DFT results

Task: estimate the DFT-r2SCAN result for the Mn1 Nb3 O6 (11-1) surface (#12) (top layer 2 O, then O).
Answer: m_loc of the uppermost Mn sites 4.20 μ_B